First-principles data

C₆H₆OS₄ [Cc] / r2SCAN+rVV10 / hole mass (along b) 1.5 m_e / hole mass (along c) 5.5 m_e
NaAl₂WO₆ [C2/c] / r2SCAN+U / sizes of spin moments (with spin-orbit coupling, W) 0.41 μB
C10H12O2S4W [P-1] / r2SCAN+rVV10 / field gradient Vzz (W) -36.3 ×10²¹ V/m² / field gradient's asymmetry (W) 0.29
Ba₂Ca₃Sb₄ [P2₁/c] / r2SCAN+rVV10 / hole mass (along b) 0.48 m_e / hole mass (along c) 0.74 m_e / hole mass (normal to the bc plane) 3.5 m_e
RuIr₃Si₂ [Pmc2₁], Fe_Ir center (next to 6 Ir, 2 Ru and 5 Si), sublattice concentration 1/12 / hybrid DFT (HSE06) (remark: doubtful) / substitution energy 0.60 eV
TlPbBi₂NiNb₃O₁₃ [P1], temperature: 300 / Boltzmann equation in PET-OMat, on a structure that the potential relaxed and DFT didn't (remark: without scattering by spins) / lattice thermal conductivity along b at 300 K by the Boltzmann equation in a learned potential 1.23 W/(m K) / lattice thermal conductivity along c at 300 K by the Boltzmann equation in a learned potential 1.14 W/(m K)
Ca2Cr2O5 [Ima2] / r2SCAN+U / spontaneous polarisation 31.6 μC/cm² / switching barrier upper bound 65.5 meV/atom / polar well depth upper bound 65.5 meV/atom / ideal switching field upper bound 100 MV/cm / non-polar reference's energy above the crystal 65.5 meV/atom
TiCoGe [P6̄2m] / r2SCAN+DMFT at 600 K with a fixed double counting, paramagnetic, with an assumed rate for phonons (remark: with mostly assumed scattering) / resistivity at 600 K by DMFT 115 μΩ cm / Seebeck coefficient at 600 K by DMFT 28 μV/K